Compound, Symmetry, System, Theory, Remark, Surface ionization energy [eV], experiment
Zn₂Mo₃O₈, "P6₃mc, No. 186", "(10-10) slab, top layer a half layer of O, then O, from the bulk band edges", r²SCAN+U, -, 6.03, "Zn2Mo3O8 (P63mc): surface ionisation energy = 6.3 eV (polycrystalline film, UPS)"
K2NaSbO4, I-4, "(100) surface, 15.3 Å film", r²SCAN, -, 6.32, -
BiScMoO6, P-31c, "(0001) surface, ending in half a plane of Bi over 3 O, from the bulk band edges", r²SCAN, -, 4.96, -
RbInPo, "Cmcm, No. 63", "(001) slab, 13.8 Å thick", HSE06, -, 3.51, -
zinc aluminum selenide (ZnAl₂Se₄), "I-42m, No. 121", "(101) slab, 4.9 Å thick", HSE06, -, 6.79, -
(H3O)2ZrF6, C2/c, "(010) surface, ending in 2 H over 2 F, from the bulk band edges", HSE06, -, 10.37, -
SnWMoS₆, "Cm, No. 8", "two-dimensional crystal, 1L", rVV10, -, 5.91, -
Ag₃MnSc₃S₈, "R-3m, No. 166", "(01-12) slab, top layer S (out of AgMnScS₄), then S, from the bulk band edges", r²SCAN, -, 5.79, -
Ca2Ga2SeS4, P-3m1, (0001) surface, r²SCAN+rVV10, -, 5.50, -
CuInSiTe4, I-4, "(001) surface, ending in Si over 2 Te, from the bulk band edges", r²SCAN+rVV10, -, 5.38, -
calcium nitride chloride (Ca₂NCl), "P6₃/mmc, No. 194", "(11-20) slab, 9.0 Å thick", r²SCAN+D3(BJ), doubtful: the result may owe much to the strain of another method's geometry, 3.42, -
T-yttrium tantalate, -, "(101) slab, top layer O, then Y, from the bulk band edges", r²SCAN, -, 5.76, -
2H-VS2, P63/mmc, "(0001) surface, ending in S over V, from the bulk band edges", r²SCAN+rVV10, -, 6.00, -
Ca₄BiNTe, "Cmcm, No. 63", "(103) slab, top layer Ca₄BiNTe, then Ca₄BiNTe, from the bulk band edges", r²SCAN+rVV10, -, 3.23, -
Ba₄PtO₆, "R-3c, No. 167", "(01-12) slab, top layer a half layer of Ba, then O, from the bulk band edges", HSE06, "The ionisation energy lies outside the usual range, so it may be wrong", 1.68, -
fluorite-type SrCl2, Fm-3m, (111) surface, r²SCAN+rVV10, -, 7.58, -